Compound; Space group; Functional; Result
InZn4PTe4; R3m; HSE06+D3; unit cell volume (hexagonal axes, 30 atoms) 809.1 Å³
Al3YSe6; C2/c; r2SCAN+rVV10; unit cell volume (Z = 8) 2012 Å³
PtRhLu; Imma; r²SCAN; "unit cell volume 210.3 Å³; number of formula units Z 4"
AuPt2Sc3; P-3m1; PBEsol; unit cell volume (6 atoms) 107.1 Å³
Cd3ZnMg2Se3Te3; Cm; HSE06; "unit cell volume 724.6 Å³; number of formula units Z 2; volume per atom 30.19 Å³"
Sn4Zn3RhBa2; P-4m2; r²SCAN; unit cell volume (10 atoms) 251.2 Å³
W3TaN4; Pmm2; PBEsol; unit cell volume (Z = 1) 81.85 Å³
palladium silicide; P4/nmm; r²SCAN; "unit cell volume (6 atoms) 87.56 Å³; volume per atom 14.59 Å³"